Simulation summary

| Formula | Space group | Theory | Volume [Å³/atom] |
|---|---|---|---|
| CsNaLiYBi2 | Pbcm | DFT-r2SCAN | 37 |
| C12H4I4Se2S4 | P-1 | r²SCAN+rVV10 | 18 |
| Ag4Ni3O8 | C2/m | r²SCAN+U+rVV10 | 11 |
| MgGa2O2 | P2_1/m | DFT-r2SCAN | 13 |